r2SCAN run on hexagonal Ni7Sn in #187 finished: saturation magnetisation μ_0M_s = 0.46 T, P(EF) = -70 %
r2SCAN run on cubic TiCoIrSi in #216 finished: saturation magnetisation μ_0M_s = 0.45 T
r2SCAN run on monoclinic K3CaPu2O6 in #12 finished: saturation magnetisation μ_0M_s = 0.52 T
r2SCAN run on tetragonal Ba5Ag2In in #140 finished: saturation magnetisation μ_0M_s = 0.015 T, P(EF) = 14 %
r2SCAN+U+rVV10 run on monoclinic CrGe2Br6 in #12 finished: saturation magnetisation μ_0M_s = 0.18 T
r2SCAN run on antiperovskite tetracobalt nitride finished: saturation magnetisation μ_0M_s = 1.58 T, P(EF) = -78 %
r2SCAN+U run on monoclinic Li3Mn5Cr3O16 in #8 finished: saturation magnetisation μ_0M_s = 0.77 T
r2SCAN+U run on trigonal BaInCr2O8 in #147 finished: saturation magnetisation μ_0M_s = 0.063 T, P(EF) = 100 %
r2SCAN run on Li5UO6 in C2/m finished: saturation magnetisation μ_0M_s = 0.10 T, P(EF) = -85 %
r2SCAN+rVV10 run on triclinic PuI2F4 in #2 finished: saturation magnetisation μ_0M_s = 0.32 T, P(EF) = 79 %
r2SCAN run on monoclinic Y2CuSn2 in #12 finished: saturation magnetisation μ_0M_s = 0.050 T, P(EF) = -16 %
r2SCAN run on orthorhombic VNi2Pt5 in #55 finished: saturation magnetisation μ_0M_s = 0.085 T, P(EF) = -52 %
r2SCAN+U run on K4Mg3MnF12 in Im-3m finished: saturation magnetisation μ_0M_s = 0.22 T
r2SCAN+U run on triclinic Cr3V(PO4)6 in #1 finished: saturation magnetisation μ_0M_s = 0.14 T
r2SCAN+U run on rhombohedral Ce7IrBr12 in #148 finished: saturation magnetisation μ_0M_s = 0.062 T, P(EF) = 9 %
r2SCAN run on monoclinic Sc8FeGa2 in #12 finished: saturation magnetisation μ_0M_s = 0.15 T, P(EF) = 45 %
r2SCAN+U+rVV10 run on monoclinic CrRhBr6 in #5 finished: saturation magnetisation μ_0M_s = 0.17 T
r2SCAN run on trigonal RbPdTeO6 in #149 finished: saturation magnetisation μ_0M_s = 0.078 T, P(EF) = -99 %
r2SCAN+U run on Cu6FeO8 in Fm-3m finished: saturation magnetisation μ_0M_s = 0.25 T, P(EF) = 7 %
r2SCAN+U+rVV10 run on HgVSbI6 in P312 finished: saturation magnetisation μ_0M_s = 0.089 T, P(EF) = -19 %
r2SCAN+U run on monoclinic RaMn2O(PO4)2 in #5 finished: saturation magnetisation μ_0M_s = 0.49 T
r2SCAN+rVV10 run on monoclinic UTeBr3 in #13 finished: saturation magnetisation μ_0M_s = 0.13 T
r2SCAN run on V2RhPd8 in C2/m finished: saturation magnetisation μ_0M_s = 0.19 T, P(EF) = 42 %
r2SCAN+U run on tetragonal TlBa2PuF8 in #119 finished: saturation magnetisation μ_0M_s = 0.26 T
r2SCAN run on rhombohedral SrIrF6 in #148 finished: saturation magnetisation μ_0M_s = 0.091 T
r2SCAN run on cubic Gd3Cu3Sb4 in #220 finished: saturation magnetisation μ_0M_s = 0.37 T
r2SCAN run on ScZr2Co3 in P4/mmm finished: saturation magnetisation μ_0M_s = 0.27 T, P(EF) = 54 %
r2SCAN+U run on monoclinic Li4MnHfO6 in #5 finished: saturation magnetisation μ_0M_s = 0.32 T
r2SCAN run on cubic Fe3Rh in #225 finished: saturation magnetisation μ_0M_s = 2.22 T, P(EF) = -36 % [observed: Fe0.75Rh0.25 (alloy): saturation moment per atom = 2.39 μB (0 K)]
r2SCAN run on monoclinic LiCa2IrO6 in #14 finished: saturation magnetisation μ_0M_s = 0.20 T, P(EF) = 100 %
r2SCAN run on monoclinic Fe2Ni6Rh in #12 finished: saturation magnetisation μ_0M_s = 1.29 T, P(EF) = -62 %
r2SCAN run on orthorhombic K2CuMnS4 in #70 finished: saturation magnetisation μ_0M_s = 0.12 T